| crystal | symmetry | system | theory | remark | result | expt. |
|---|---|---|---|---|---|---|
| Na<sub>2</sub>O<sub>12</sub>Te<sub>4</sub>W | #15 | - | r2SCAN | - | molar heat capacity at constant volume at 50 K 80 J/(mol K); molar heat capacity at constant volume at 100 K 182 J/(mol K); molar heat capacity at constant volume at 200 K 308 J/(mol K); molar heat capacity at constant volume at 298 K 372 J/(mol K); molar heat capacity at constant volume at 600 K 441 J/(mol K); molar heat capacity at constant volume at 1000 K 462 J/(mol K) | - |
| amorphous titanium lanthanum oxide (Ti<sub>0.63</sub>La<sub>0.37</sub>O<sub>1.815</sub>) | - | - | r2SCAN+rVV10 | a learned potential made the glass | phonon entropy at 300 K 2.43 k_B per atom; zero-point vibrational energy 67.2 meV atom⁻¹ | - |
| B<sub>3</sub>FeIr<sub>3</sub>Rh | #47 | - | r2SCAN | - | E<sub>hull</sub> 20 meV atom⁻¹; E<sub>coh</sub> 6.53 eV atom⁻¹; N(E<sub>F</sub>) 0.33 per eV per atom; unrenormalised electronic heat capacity coefficient 6.32 mJ/(mol K²); ρ<sub>calc</sub> 14.07 g/cm^3; formation energy per atom including spin-orbit coupling -0.257 eV atom⁻¹ | - |
| Ba<sub>7</sub>Cd<sub>2</sub>Hf<sub>4</sub>O<sub>21</sub>Zn<sub>4</sub> | #119 | - | r2SCAN, harmonic, at constant volume | - | harmonic vibrational heat capacity at 298 K calculated with r2SCAN 794 J/(mol K) | - |
| AlAu<sub>4</sub>MgMn<sub>2</sub> | #123 | - | r2SCAN | - | E<sub>hull</sub> 23 meV atom⁻¹; E<sub>coh</sub> 3.60 eV atom⁻¹; N(E<sub>F</sub>) 0.31 per eV per atom; unrenormalised electronic heat capacity coefficient 5.84 mJ/(mol K²); ρ<sub>calc</sub> 11.91 g/cm^3; formation energy per atom including spin-orbit coupling -0.432 eV atom⁻¹ | - |
| Y5Zn | C2/m | - | r2SCAN | - | E<sub>hull</sub> 53 meV atom⁻¹; E<sub>coh</sub> 3.76 eV atom⁻¹; N(E<sub>F</sub>) 1.05 per eV per atom; unrenormalised electronic heat capacity coefficient 14.82 mJ/(mol K²); ρ<sub>calc</sub> 4.70 g/cm^3 | - |
| AgAlGeO<sub>4</sub> | #82 | - | r2SCAN | - | entropy of lattice vibrations at 50 K 18.9 J/(mol K); entropy of lattice vibrations at 100 K 50.4 J/(mol K); entropy of lattice vibrations at 200 K 106.4 J/(mol K); entropy of lattice vibrations at 298 K 151.9 J/(mol K); entropy of lattice vibrations at 600 K 252.7 J/(mol K); entropy of lattice vibrations at 1000 K 336.0 J/(mol K) | - |
| F<sub>13</sub>Na<sub>5</sub>Zr<sub>2</sub> | #12 | - | r2SCAN, harmonic | - | vib. entropy (298 K, r2SCAN) 510 J/(mol K); highest zone-centre mode frequency from r²SCAN, neglecting LO–TO splitting 575 cm^-1; largest imaginary phonon frequency (r2SCAN, given as negative, 0 if none) 0 cm^-1; minimum optical phonon frequency at q = 0 (r2SCAN, imaginary given as negative) 49 cm^-1; average phonon frequency (r2SCAN) 258 cm^-1; r2SCAN zero-point vibrational energy 48.0 meV atom⁻¹ | - |
| CaCo<sub>2</sub>Si<sub>2</sub> | #139 | - | PBEsol+DMFT | - | coefficient of the T-linear term in the electronic heat capacity 5.650 mJ/(mol K²) | - |
| C<sub>6</sub>La<sub>2</sub>Y | #12 | - | r2SCAN | - | E<sub>hull</sub> 28 meV atom⁻¹; E<sub>coh</sub> 6.74 eV atom⁻¹; N(E<sub>F</sub>) 0.30 per eV per atom; unrenormalised electronic heat capacity coefficient 6.48 mJ/(mol K²); ρ<sub>calc</sub> 5.06 g/cm^3 | - |
| AuSnY<sub>2</sub> | #11 | - | r2SCAN | - | E<sub>hull</sub> 25 meV atom⁻¹; E<sub>coh</sub> 4.63 eV atom⁻¹; N(E<sub>F</sub>) 0.77 per eV per atom; unrenormalised electronic heat capacity coefficient 7.28 mJ/(mol K²); ρ<sub>calc</sub> 7.87 g/cm^3; formation energy per atom including spin-orbit coupling -0.922 eV atom⁻¹ | - |
| CuNb<sub>3</sub>O<sub>8</sub> | #14 | - | r2SCAN, quasi-harmonic to first order, at constant pressure, with the electrons' part, if any | - | C<sub>P</sub> (r²SCAN, T = 300 K) 234 J/(mol K) | - |
| Ag<sub>2</sub>In<sub>3</sub>La<sub>3</sub>Pd | #189 | - | r2SCAN | - | E<sub>hull</sub> 29 meV atom⁻¹; E<sub>coh</sub> 3.83 eV atom⁻¹; N(E<sub>F</sub>) 0.65 per eV per atom; unrenormalised electronic heat capacity coefficient 13.77 mJ/(mol K²); ρ<sub>calc</sub> 7.89 g/cm^3 | - |
| Cu<sub>3</sub>PSe<sub>4</sub> | #121 | - | r2SCAN | - | entropy of lattice vibrations at 50 K 40.0 J/(mol K); entropy of lattice vibrations at 100 K 108.0 J/(mol K); entropy of lattice vibrations at 200 K 216.0 J/(mol K); entropy of lattice vibrations at 298 K 288.0 J/(mol K); entropy of lattice vibrations at 600 K 423.2 J/(mol K); entropy of lattice vibrations at 1000 K 524.0 J/(mol K) | - |
| AlLi<sub>2</sub>MgPd<sub>4</sub> | #166 | - | r2SCAN | - | E<sub>hull</sub> 0.0 meV atom⁻¹; E<sub>coh</sub> 3.82 eV atom⁻¹; N(E<sub>F</sub>) 0.30 per eV per atom; unrenormalised electronic heat capacity coefficient 5.68 mJ/(mol K²); ρ<sub>calc</sub> 7.36 g/cm^3 | - |
| O<sub>6</sub>Ra<sub>2</sub>ReZn | #225 | - | r2SCAN | - | E<sub>hull</sub> 23 meV atom⁻¹; E<sub>coh</sub> 5.20 eV atom⁻¹; N(E<sub>F</sub>) 0.39 per eV per atom; unrenormalised electronic heat capacity coefficient 9.2 mJ/(mol K²); ρ<sub>calc</sub> 9.56 g/cm^3; formation energy per atom including spin-orbit coupling -2.298 eV atom⁻¹ | - |
| LaTe<sub>2</sub> | #129 | - | r2SCAN+rVV10 | - | E<sub>hull</sub> 0.0 meV atom⁻¹; E<sub>coh</sub> 4.72 eV atom⁻¹; N(E<sub>F</sub>) 0.19 per eV per atom; unrenormalised electronic heat capacity coefficient 1.35 mJ/(mol K²); ρ<sub>calc</sub> 6.86 g/cm^3; formation energy per atom including spin-orbit coupling -1.632 eV atom⁻¹ | density 6.82 g/cm³ (Fe2As structure) |
| Ti3NiZn2 | P4mm | - | r2SCAN | - | E<sub>hull</sub> 44 meV atom⁻¹; E<sub>coh</sub> 3.87 eV atom⁻¹; N(E<sub>F</sub>) 0.53 per eV per atom; unrenormalised electronic heat capacity coefficient 7.50 mJ/(mol K²); ρ<sub>calc</sub> 6.29 g/cm^3 | - |
| Cr<sub>5</sub>O<sub>14</sub>Sr<sub>5</sub> | #166 | - | r2SCAN+U | - | E<sub>hull</sub> 19 meV atom⁻¹; N(E<sub>F</sub>) 0.39 per eV per atom; unrenormalised electronic heat capacity coefficient 22.1 mJ/(mol K²); ρ<sub>calc</sub> 5.07 g/cm^3 | - |
| HfTi<sub>3</sub> | #194 | - | PBEsol+DMFT at 600 K with a fixed double counting | - | smaller of the magnetic-ion shares of the valence and conduction band edge states in DMFT, taken as 0 when no gap exists or a wide band sets it 0.00 %; electronic heat capacity coefficient by DMFT 11.636 mJ/(mol K²) | - |
| AsNi<sub>2</sub>Se<sub>2</sub> | - | 2D slab, bilayer, parallel stacking, Se over Se | PBEsol+DMFT | - | coefficient of the T-linear term in the electronic heat capacity 6.550 mJ/(mol K²) | - |
| Cs<sub>3</sub>Pu<sub>3</sub>SbSe<sub>8</sub> | #166 | - | r2SCAN+rVV10 | - | E<sub>hull</sub> 16 meV atom⁻¹; E<sub>coh</sub> 4.04 eV atom⁻¹; N(E<sub>F</sub>) 0.65 per eV per atom; unrenormalised electronic heat capacity coefficient 23.1 mJ/(mol K²); ρ<sub>calc</sub> 5.99 g/cm^3; formation energy per atom including spin-orbit coupling -1.510 eV atom⁻¹ | - |
| CuLaS<sub>3</sub> | #167 | - | PBEsol+DMFT | - | coefficient of the T-linear term in the electronic heat capacity 4.685 mJ/(mol K²) | - |
| MgNb<sub>5</sub>O<sub>8</sub> | #83 | - | r2SCAN | - | E<sub>hull</sub> 235 meV atom⁻¹; E<sub>coh</sub> 6.42 eV atom⁻¹; N(E<sub>F</sub>) 0.13 per eV per atom; unrenormalised electronic heat capacity coefficient 4.3 mJ/(mol K²); ρ<sub>calc</sub> 5.92 g/cm^3 | - |
| Ni<sub>2</sub>ScTe<sub>3</sub> | #11 | - | r2SCAN+rVV10 | - | E<sub>hull</sub> 100 meV atom⁻¹; E<sub>coh</sub> 4.20 eV atom⁻¹; N(E<sub>F</sub>) 0.66 per eV per atom; unrenormalised electronic heat capacity coefficient 9.36 mJ/(mol K²); ρ<sub>calc</sub> 6.31 g/cm^3; formation energy per atom including spin-orbit coupling -0.600 eV atom⁻¹ | - |
| GeSr<sub>6</sub> | #11 | - | PET-OMat, harmonic, on a structure that the potential relaxed and DFT didn't | - | upper edge divided by lower edge of the lowest-frequency gap in the phonon spectrum computed with a machine-learning force field (1 without a gap) 1; vibrational zero-point energy calculated with a machine learning force field 14.9 meV atom⁻¹; vibrational entropy at 298 K by a learned potential 357.0 J/(mol K) | - |
| C<sub>6</sub>Mn<sub>21</sub>Nb<sub>2</sub> | #225 | - | r2SCAN | - | E<sub>hull</sub> 148 meV atom⁻¹; E<sub>coh</sub> 4.35 eV atom⁻¹; N(E<sub>F</sub>) 0.59 per eV per atom; unrenormalised electronic heat capacity coefficient 40.0 mJ/(mol K²); ρ<sub>calc</sub> 7.43 g/cm^3 | - |
| BaFMgP | #129 | - | PET-OMAD-S (machine-learned potential) | - | min. optical phonon freq. at Γ (imag. as negative) 74.13 cm^-1; average linear thermal expansion coefficient at 300 K 18.20 ppm/°C; thermodynamic Grüneisen parameter γ<sub>th</sub> at 300 K 1.470; molar heat capacity at constant pressure and 300 K 93.96 J/(mol K); entropy at 298.15 K 122.72 J/(mol K) | - |
| Mn<sub>3</sub>Sc<sub>2</sub> | #64 | - | r2SCAN | - | E<sub>hull</sub> 150 meV atom⁻¹; E<sub>coh</sub> 3.52 eV atom⁻¹; N(E<sub>F</sub>) 0.95 per eV per atom; unrenormalised electronic heat capacity coefficient 11.15 mJ/(mol K²); ρ<sub>calc</sub> 4.62 g/cm^3 | - |
| CoP<sub>2</sub> | #58 | - | r2SCAN | - | E<sub>hull</sub> 36 meV atom⁻¹; E<sub>coh</sub> 4.32 eV atom⁻¹; N(E<sub>F</sub>) 0.28 per eV per atom; unrenormalised electronic heat capacity coefficient 2.01 mJ/(mol K²); ρ<sub>calc</sub> 5.16 g/cm^3 | CoP2 (monoclinic, P21/c): density 5.08 g/cm³ (300 K) |
| RhSiTi | #62 | - | PBEsol | - | min. optical phonon freq. at Γ (imag. as negative) 114.8 cm^-1; average linear thermal expansion coefficient at 300 K 7.400 ppm/°C; thermodynamic Grüneisen parameter γ<sub>th</sub> at 300 K 1.699; molar heat capacity at constant pressure and 300 K 68.40 J/(mol K); entropy at 298.15 K 76.92 J/(mol K) | - |
| Ca<sub>5</sub>Pd<sub>4</sub>Rh | #123 | - | r2SCAN | - | E<sub>hull</sub> 40 meV atom⁻¹; E<sub>coh</sub> 3.81 eV atom⁻¹; N(E<sub>F</sub>) 0.34 per eV per atom; unrenormalised electronic heat capacity coefficient 8.0 mJ/(mol K²); ρ<sub>calc</sub> 5.76 g/cm^3 | - |